Calculated properties

Pt3Cd2Cu (P-3m1)
functional: hybrid DFT (HSE06)
unit cell volume: 95.96 Å³
number of formula units Z: 1

Ti2Ru3In (P4/mmm)
functional: hybrid DFT (HSE06)
unit cell volume: 89.56 Å³
number of atoms in the cell: 6
volume per atom: 14.93 Å³

Hg4SiGe3Te4 (P3m1)
functional: r²SCAN+SOC
unit cell volume: 330.8 Å³
number of formula units Z: 1

TaWMo (Fmm2)
functional: PET-OMAD-S (machine-learned potential)
unit cell volume (12 atoms): 193.7 Å³

ErSnGe (Cmcm)
functional: DFT (r2SCAN)
unit cell volume: 277.0 Å³
number of formula units Z: 4

Mn2Fe3Si5 (P4/mnc)
functional: DFT (r2SCAN)
unit cell volume (Z = 4): 503.2 Å³
volume per atom: 12.58 Å³

InGeTe2 (R-3m)
functional: PET-MAD-S 1.6 (machine-learned potential)
unit cell volume (hexagonal axes, Z = 3): 341.4 Å³

TaPtNi2Al4 (R3m)
functional: DFT (r2SCAN)
unit cell volume (hexagonal axes): 343.9 Å³
number of formula units Z: 3
volume per atom: 14.33 Å³

Tl(PF6)Ar2 (P-3m1)
functional: DFT (r2SCAN)
unit cell volume (20 atoms): 416.6 Å³
volume per atom: 20.83 Å³

HfSeTe (P3m1)
functional: r²SCAN+D3(BJ)
unit cell volume (9 atoms): 251.6 Å³

Sr2Mn2ZnAs3 (I4mm)
functional: SevenNet-0 (machine-learned potential)
remark: not the ground state
unit cell volume: 346.0 Å³
number of atoms in the cell: 16
volume per atom: 21.63 Å³

ScHfC2 (P6_3/mmc)
functional: HISS
unit cell volume (8 atoms): 99.90 Å³
volume per atom: 12.49 Å³